{"compound": "In5PdCa", "space_group": "P4/mmm, no. 123", "method": "optPBE-vdW", "conventional cell volume (7 atoms) [Å³]": 174.9}